First-principles data

Within r2SCAN, Mo2 Ti1 (I4/mmm, tetragonal) is found to have a root-mean-square Fermi velocity of 5.64 10⁵ m/s. yttrium monotelluride (YTe) (Cmcm, orthorhombic) was studied in r2SCAN, where its root-mean-square Fermi velocity equals 4.89 10⁵ m/s, its plasma frequency along a equals 3.06 eV, its plasma frequency along b equals 0.50 eV and its plasma frequency along c equals 3.27 eV. Within r2SCAN, Po2 Te1 (P-3m1, trigonal) is found to have a root-mean-square Fermi velocity of 12.42 10⁵ m/s. Within r2SCAN, Zn5Ga3Al3 (R3m) is found to have a root-mean-square Fermi velocity of 11.45 10⁵ m/s, a plasma frequency along a of 8.80 eV, a plasma frequency along b of 8.80 eV and a plasma frequency along c of 7.60 eV. Al2 O1 Ti6 (P-3m1, trigonal) was studied in r2SCAN, where its root-mean-square Fermi velocity equals 1.41 10⁵ m/s, its plasma frequency along a equals 1.26 eV, its plasma frequency along b equals 1.26 eV and its plasma frequency along c equals 1.86 eV. Within r2SCAN, B3 Ni1 V1 (Cmcm, orthorhombic) is found to have a root-mean-square Fermi velocity of 2.94 10⁵ m/s, a plasma frequency along a of 3.68 eV, a plasma frequency along b of 2.45 eV and a plasma frequency along c of 3.23 eV. Al1 Ga1 Mn1 (Amm2, orthorhombic) was studied in r2SCAN, where its root-mean-square Fermi velocity equals 3.74 10⁵ m/s, its plasma frequency along a equals 1.97 eV, its plasma frequency along b equals 3.27 eV and its plasma frequency along c equals 3.88 eV. Within r2SCAN, B2 YRh (Pm-3m, cubic) is found to have a root-mean-square Fermi velocity of 5.95 10⁵ m/s, a plasma frequency along a of 4.60 eV, a plasma frequency along b of 4.60 eV and a plasma frequency along c of 4.60 eV.